Simulation summary

InScBrI3 in #1; rVV10 (remark: doubtful: it relaxed to a cell whose proportions differ from the given one's by over 8%); directionally averaged hole effective mass (harmonic mean): 0.976 m_e
Sc3Cu3SeS5 in #157; DFT (PBEsol); directionally averaged hole effective mass (harmonic mean): 0.424 m_e
C12H10P2Te2 in #1, pressure: 6 GPa; r2SCAN+D3(BJ) (remark: doubtful); directionally averaged hole effective mass (harmonic mean): 0.478 m_e
CsY2TlTe4 in #187, +2.4% (0001) biaxial strain; DFT (PBEsol); directionally averaged hole effective mass (harmonic mean): 0.536 m_e; strain energy: 6.387 meV/atom; mean in-plane normal stress in the tension-positive convention: 1.228 GPa
Ga5P4Sb in #44; rev-vdW-DF2; directionally averaged hole effective mass (harmonic mean): 0.274 m_e
hexagonal BN, uniaxial [1-100] strain of -3.6%; r2SCAN+rVV10; directionally averaged hole effective mass (harmonic mean): 1.671 m_e; strain energy: 33.28 meV/atom; uniaxial stress (+ tensile, − compressive): -33.62 GPa
CaTa2O6 in #44; DFT (r2SCAN) (remark: doubtful); directionally averaged hole effective mass (harmonic mean): 1.918 m_e